Computed values

## tetragonal BaSr₄Nb₅O₁₅ (space group P4/mmm)
DFT (r2SCAN) results
shear modulus: 92.4 GPa
Young's modulus: 238 GPa
Poisson ratio: 0.29
density: 5.96 g/cm³
hydrostatic bulk modulus: 189 GPa
universal anisotropy index: 0.51

## monoclinic Y₂Sc₄C₃Bi₃ (space group C2/c)
DFT (r2SCAN) results
plasma frequency: 2.99 eV
rms Fermi velocity: 4.76 ×10⁵ m/s
resistivity times mean free path: 31.1 ×10⁻¹⁶ Ω m²
lowest plasma frequency: 0.86 eV
highest plasma frequency: 3.67 eV
resistivity times mean free path along best axis: 21.4 ×10⁻¹⁶ Ω m²

## film of zircon-type zirconium silicate (110) on rutile ruthenium dioxide (100)
r2SCAN+rVV10 results
remark: this method missed its lab check
static permittivity of the film's bulk crystal along the normal: 12.5
electronic permittivity of the film's bulk crystal along the normal: 3.83

## glassy InAsSe (atomic ratio In:As:Se = 5:32:63)
r2SCAN+rVV10 results
remark: a learned potential made the glass
density: 4.518 g/cm³
Young's modulus: 15.506 GPa
mean coordination: 2.520
mean bond length: 2.464 Å
formation energy: -0.086 eV/atom